C13H18ClNO (P-1) by r²SCAN+rVV10 shifted to the HSE06 gap → refractive index at long wavelengths 1.70, electronic permittivity 2.89, refractive index at 589 nm 1.73, birefringence at long wavelengths 0.144, birefringence at 589 nm 0.161, Abbe number 32
Ru3Al2Si3 (P-1), 99Ru Mössbauer spectrum by r²SCAN → mean isomer shift against Ru metal -0.35 mm/s